With HSE06, we obtain for KNpS3 (space group Pm-3m) a calculated band gap E$_g$ of 0.00 eV.
With HSE06+D3(BJ), we obtain for HfPt2Se5Te (space group P3m1) (-2.4% biaxial strain in the (0001) plane) a calculated band gap E$_g$ of 0.46 eV.
Calculations on tetragonal HgCu$_4$ (space group I4/m) with PBEsol yield a calculated band gap E$_g$ of 0.00 eV.
Calculations on rhombohedral NiMn$_2$V$_3$(PO$_4$)$_6$ (space group R3) with r²SCAN+U yield a calculated band gap E$_g$ of 1.20 eV.
Measurements on unstrained SnTe (NaCl type, Fm-3m) find a band gap of 0.3 eV. With LDA, we obtain for SnTe (space group Pnma) (+5.4% shear strain between [010] and [001]) (remark: doubtful: the gap is so narrow that the bands may be crossed or inverted) a calculated band gap E$_g$ of 0.08 eV.
With optB88-vdW, we obtain for monoclinic C$_2$CdN$_2$Se$_2$ (space group C2/m) (at 0.5 GPa) a calculated band gap E$_g$ of 1.16 eV.
Calculations on CsNpSn2Br8 (space group P-1) with HSE06 yield a calculated band gap E$_g$ of 2.97 eV.
With LDA, we obtain for tetragonal FeTl$_3$ (space group P4$_2$/mnm) a calculated band gap E$_g$ of 0.00 eV.
Calculations on Rb2ZrClI5 (space group I4mm) with HSE06 yield a calculated band gap E$_g$ of 2.64 eV.
Calculations on cubic Mg$_4$SnSiO$_8$ (space group F$\bar{4}$3m) with HSE06 yield a calculated band gap E$_g$ of 5.05 eV.
Calculations on rhombohedral NaHgF$_3$ (space group R3c) with B3PW91 yield a calculated band gap E$_g$ of 3.53 eV.
Measurements on unstrained PbO2 (β, P42/mnm) find an optical gap of 1.7 eV. With HSEsol, we obtain for tetragonal PbO$_2$ (space group I4$_1$/amd) (ε$_{biax}$ = +3% in the (100) plane, all other strains zero) (remark: doubtful) a calculated band gap E$_g$ of 0.52 eV.